First-principles data

Formula  Symmetry  System  Functional  Result
O6PbTi2  C2/m  at T = 300 K  r²SCAN  phonon thermal conductivity along the a axis 4.9 W/mK; lattice contribution to the b-axis thermal conductivity 7.2 W/mK; c-axis lattice thermal conductivity 5.2 W/mK
CoMg14MnO16  P4/mmm  at T = 600 K  r²SCAN+U  lattice contribution to the thermal conductivity 13 W/mK; κL (isotopically pure) 13 W/mK; phonon thermal conductivity for a grain size of 100 nm 7.7 W/mK; lattice thermal diffusivity (D_lat) 3.1 mm²/s; CV/V 4.07 MJ/(m³ K); anharmonic phonon line width in % of frequency (heat-capacity-weighted average) 2.4
ClEuH  P4/nmm  at T = 300 K  r²SCAN  phonon thermal conductivity along the a axis 4.3 W/mK; lattice contribution to the b-axis thermal conductivity 4.3 W/mK; c-axis lattice thermal conductivity 2.2 W/mK
poitevinite (CuSO4·H2O)  -  at T = 300 K  r²SCAN  lattice contribution to the b-axis thermal conductivity 2.1 W/mK; c-axis lattice thermal conductivity 2.1 W/mK
4H-CSi  P63mc  at T = 600 K  r²SCAN  lattice contribution to the thermal conductivity 140 W/mK; κL (isotopically pure) 150 W/mK; phonon thermal conductivity for a grain size of 100 nm 63 W/mK; lattice thermal diffusivity (D_lat) 43 mm²/s; CV/V 3.33 MJ/(m³ K); anharmonic phonon line width in % of frequency (heat-capacity-weighted average) 0.36
BaCuF7Fe  Cc  at T = 300 K  r²SCAN+U  phonon thermal conductivity along the a axis 1.5 W/mK; lattice contribution to the b-axis thermal conductivity 1.4 W/mK; c-axis lattice thermal conductivity 1.3 W/mK
BaF4Mg  Cmc21  at T = 300 K  r²SCAN  lattice contribution to the thermal conductivity 1.6 W/mK; κL (isotopically pure) 1.7 W/mK; phonon thermal conductivity for a grain size of 100 nm 1.3 W/mK; lattice thermal diffusivity (D_lat) 0.66 mm²/s; CV/V 2.48 MJ/(m³ K); anharmonic phonon line width in % of frequency (heat-capacity-weighted average) 6.1
AuNa2Sb  Cmcm  at T = 300 K  r²SCAN+rVV10  phonon thermal conductivity along the a axis 0.88 W/mK; lattice contribution to the b-axis thermal conductivity 0.75 W/mK; c-axis lattice thermal conductivity 1.1 W/mK